Computed values

At the DFT-HSE06 level, Ti2RhPtGe2 (space group #187) shows a lowest zone-center optical phonon frequency (negative if imaginary) of 70.44 cm⁻¹.